First-principles data

Crystal; Space group; Functional; Result
MnNi3Pt4; No. 99; PBEsol; "conventional cell volume 104.8 Å³; number of formula units Z 1"
Cs3Np2O9Sr; No. 164; r2SCAN; "unit cell volume 265.8 Å³; number of atoms in the cell 15"
In3NaP2Se2; No. 115; PBEsol; volume of the conventional unit cell (Z = 1) 222.4 Å³
Zn2Ti3O8; C2/m; r2SCAN; "unit cell volume 288.6 Å³; number of formula units Z 2; volume per atom 11.10 Å³"
CGeSi2; No. 115; PET-MAD-S 1.6 (machine-learned potential); "unit-cell volume 59.85 Å³; number of atoms in the cell 4"
C18H12AuS12; No. 2; r²SCAN+rVV10; volume of the conventional unit cell (43 atoms) 543.1 Å³
Mg2Pb3S5; No. 166; PBEsol0; cell volume V (hexagonal axes, 30 atoms) 666.7 Å³
Co2Fe2Ga2NiPt; No. 115; PBEsol; "conventional cell volume (8 atoms) 95.50 Å³; volume per atom 11.94 Å³"
aluminium orthophosphate (AlPO4); No. 82; r²SCAN+rVV10; "unit cell volume 1116 Å³; number of atoms in the cell 60"
AuIn2; No. 225; PBEsol; "volume of the conventional unit cell 279.3 Å³; number of formula units Z 4"
Hf2NbO8Zr; No. 25; MACE-MPA-0 (machine-learned potential); unit cell volume (Z = 1) 135.5 Å³
As6BaCo10; No. 62; r2SCAN; volume of the unit cell (68 atoms) 997.6 Å³
lead thiosilicate (Pb2SiS4); No. 40; PBEsol; conventional cell volume (28 atoms) 668.4 Å³
distrontium silicide (Sr2Si); No. 62; LDA; "conventional cell volume 370.1 Å³; number of atoms in the cell 12; volume per atom 30.84 Å³"
Br3K2Tl; No. 71; PBEsol; volume of the unit cell (Z = 2) 422.9 Å³
Mg14Zn15Al2Si29P60; I-4; LAK; "unit cell volume 4860 Å³; number of formula units Z 2"